Computed values

HfPt$_3$B [Pm$\bar{3}$m, No. 221], cell parameters taken from HfRh$_3$B
functional: AM05
lowest optical phonon frequency at Γ (imaginary shown as negative): -124.8 cm⁻¹

ScRu4ZnGa2 [P4/mmm]
functional: r²SCAN
mean-field critical temperature: 270 K
asymptotic Curie temperature: 270 K
spin-wave bandwidth: 499 meV

Ca$_3$Al$_2$O$_6$ [I4/mmm, No. 139]
functional: r²SCAN
heat of formation: -3.25 eV per atom
experimental value: Ca3Al2O6 (Pa-3): formation enthalpy -3.3805 eV/atom (298.15 K)

RbIO$_3$ (11$\bar{2}$0) [R3m]/ZnTe (110) [F$\bar{4}$3m] interface
functional: r2SCAN+rVV10 with HSE06 band edges
valence band offset E$_v$(RbIO$_3$) − E$_v$(ZnTe): -2.83 eV
conduction band offset E$_c$(RbIO$_3$) − E$_c$(ZnTe): -1.27 eV

Cu$_2$HgO$_4$ [I4$_1$/amd, No. 141]
functional: r²SCAN
electron effective mass in the ab plane: 1.1 m0

VOSe [P3m1, No. 156]
functional: r2SCAN+rVV10
interband contribution to ε$_2$ at 0.5 eV: 36
interband contribution to ε$_2$ at 0.75 eV: 30
interband contribution to ε$_2$ at 1 eV: 13
interband contribution to ε$_2$ at 1.25 eV: 20
interband contribution to ε$_2$ at 1.5 eV: 9.7
interband contribution to ε$_2$ at 2 eV: 7.6

InOBr/HfNI bilayer
functional: r2SCAN+rVV10 with HSE06 band edges
conduction band offset E$_c$(InOBr) − E$_c$(HfNI): -0.450 eV

W2Ir3B5 [Imm2]
functional: r2SCAN+rVV10
total magnetic moment per atom: 0.00 μ_B/atom

MgMn$_2$Ga$_2$ [P4/mbm, No. 127]
functional: r²SCAN
bare conduction-electron plasma energy E$_p$: 3.68 eV
smallest eigenvalue of the unscreened plasma frequency tensor: 3.35 eV
energy of the lowest-lying plasmon: 14.61 eV
localised surface plasmon Q factor (−ε$_1$/ε$_2$) for 633 nm light: 0.42
solar absorptance of an opaque sample: 39 %
visible light transmittance of a 10 nm film: 24 %

AgInTeSe [Cc, No. 9], hole carriers
functional: HSE06 + SOC
Seebeck coefficient at 600 K and a carrier concentration of 1e+18 cm⁻³: 552 μV/K
Seebeck coefficient at 600 K and a carrier concentration of 1e+19 cm⁻³: 359 μV/K
Seebeck coefficient at 600 K and a carrier concentration of 1e+20 cm⁻³: 191 μV/K
Seebeck coefficient at 600 K and a carrier concentration of 1e+21 cm⁻³: 76 μV/K

Pb4SSe2Te [R3m]
functional: r²SCAN
lowest optical phonon frequency at Γ (imaginary shown as negative): 17.25 cm⁻¹

Ni3In2Sb [P6/mmm]
functional: r²SCAN
total magnetic moment per atom: 0.00 μ_B/atom

MnCuAs [Pnma, No. 62]
functional: r²SCAN
manganese 3d occupation number per atom: 5.5
occupied Mn 3d band centre relative to the VBM: -3.74 eV
copper 3d occupation number per atom: 9.7
occupied Cu 3d band centre relative to the VBM: -3.78 eV
arsenic 4s occupation number per atom: 1.7
occupied As 4s band centre relative to the VBM: -12.30 eV

MgMnGe$_2$O$_6$ [C2/c, No. 15]
functional: r2SCAN+U
isochoric specific heat capacity (298 K): 0.569 J/g·K

CsBrF [I4/mmm, No. 139], (001) face, outermost layer F, subsurface Cs
functional: r2SCAN+rVV10
mean of the two principal surface stresses (tension positive): 0.4 N/m

LiScNiSi [F$\bar{4}$3m, No. 216], +2.4% equibiaxial strain in (001)
functional: rev-vdW-DF2
remark: without LO-TO splitting
top zone-centre optical mode: 436 cm⁻¹

P212121 ZnO2H2(101) on P63mc ZnO(10-10)
functional: r2SCAN+rVV10 with HSE06 band edges
valence band offset E$_v$(ZnO$_2$H$_2$) − E$_v$(ZnO): -1.02 eV
conduction band offset E$_c$(ZnO$_2$H$_2$) − E$_c$(ZnO): 1.38 eV

rock salt ZrC [Fm$\bar{3}$m, No. 225], under uniaxial strain of +1% in the [111] direction
functional: rSCAN
calculated band-gap energy: 0.00 eV

Cmcm HfSi2(010) on P21/c HfO2(10-1)
functional: r2SCAN+rVV10
minimum distance across the interface d$_{min}$: 1.72 Å

LiCoScF$_6$ [P$\bar{3}$1c, No. 163]
functional: r2SCAN+U
energy above the convex hull: 69 meV atom⁻¹
mass per unit volume: 3.54 g/cm³

ScRh2Al [Fm-3m], (111) surface, ending in Rh over Al
functional: r²SCAN
work function: 4.70 eV

AlSi8As [R3m]
functional: r2SCAN+rVV10
mass per unit volume: 2.63 g/cm³
cohesive energy (E$_{coh}$): 4.61 eV per atom

MgCoSn [Pnma, No. 62]
functional: r²SCAN
calculated E$_{gap}$ with SO coupling: 0.00 eV

Hf4SnSe6Te4 [P3m1]
functional: rev-vdW-DF2
calculated band-gap energy: 0.00 eV